First-principles data

Compound & Symmetry & Method & Heat capacity at constant pressure at 300 K by a learned potential [J/(mol K)] \\
\hline
NiZnP2 & P-3m1, No. 164 & a learned potential, quasi-harmonic to first order, at constant pressure, without any electrons' part, on a structure that the potential relaxed and DFT didn't & 94.0 \\
α-diplatinum silicide (Pt2Si) & - & a learned potential, quasi-harmonic to first order, at constant pressure, without any electrons' part, on a structure that the potential relaxed and DFT didn't & 69.3 \\